Calculated properties

DFT (PBE) run on Hf7O4N6Cl2 (No. 164) finished: ρ = 9.08 g/cm³, energy above the convex hull of competing phases = 126 meV/atom, crystal binding energy relative to isolated atoms = 6.99 eV/atom